{"compound": "CoNiAs", "space_group": "#216", "system": "substitutional Pd on the Co site, sublattice concentration 1/8", "method": "OFR2", "remark": "doubtful: it includes the strain energy of another functional's geometry", "substitutional energy [eV]": 0.12}
{"compound": "tetragonal Nb5Se4 (100)/orthorhombic Ca3GeO (121)", "method": "r²SCAN+rVV10", "minimum distance across the interface d_min [Å]": 3.01, "interface dipole potential [eV]": 1.85}
{"compound": "LiOH (anhydrous lithium hydroxide)", "space_group": "#129", "system": "(001)-oriented surface", "method": "r²SCAN", "surface IP [eV]": 5.26}
{"compound": "Na2Ca3I8", "space_group": "C2/m", "method": "r²SCAN+rVV10", "electron DOS effective mass [m_e]": 2.5, "effective density of states in the conduction band at 300 K [cm⁻³]": 1e+20, "CB1–CB2 separation [eV]": 0.05, "hole mass [m_e]": 2.1, "m*_DOS,h [m_e]": 2.7, "effective DOS Nv (T = 300 K) [cm⁻³]": 1.1e+20}
{"compound": "TaMoCo6", "space_group": "P-6m2", "method": "LAK", "calculated E_gap [eV]": 0.00}
{"compound": "Ta2FeCoNi4", "space_group": "Cmmm", "method": "PET-OMat-S (machine-learned potential)", "lowest optical phonon frequency at Γ (imaginary shown as negative) [1/cm]": 84.50}
{"compound": "AuScSnTe3", "space_group": "#11", "system": "n-type conduction", "method": "HSE06 + spin-orbit coupling", "Seebeck coefficient (1e+18 cm⁻³ doping, 900 K) [μV/K]": 50, "Seebeck coefficient (1e+19 cm⁻³ doping, 900 K) [μV/K]": -230, "Seebeck coefficient (1e+20 cm⁻³ doping, 900 K) [μV/K]": -284, "Seebeck coefficient (1e+21 cm⁻³ doping, 900 K) [μV/K]": -118}
{"compound": "Sr6Ce2O9", "space_group": "#12", "method": "r²SCAN", "mass density [g cm⁻³]": 5.46, "decomposition energy (negative if stable) [meV atom⁻¹]": 26, "cohesive energy of the solid [eV per atom]": 5.75}
{"compound": "Tl2CrS3", "space_group": "#15", "method": "r²SCAN+rVV10", "splitting between the top valence band and the next same-spin band [eV]": 0.17}
{"compound": "Ti2Ag", "space_group": "#139", "system": "substitutional Sb on the Ag site, sublattice concentration 1/9", "method": "r²SCAN", "substitutional energy [eV]": -0.71}
{"compound": "VPtB", "space_group": "#63", "method": "GGA-PBEsol", "Debye temperature from elastic wave velocities [K]": 420.3}
{"compound": "Al20Si4P15", "space_group": "I-4m2", "method": "r²SCAN", "enthalpy of formation [eV per atom]": -0.51}